Crystal & Space group & Functional & Unit cell volume [Å³] & Number of atoms in the cell & Volume per atom [Å³] \\
\hline
Ti2NbAl3 & P-3m1 & DFT-PBEsol & 96.44 & 6 & 16.07 \\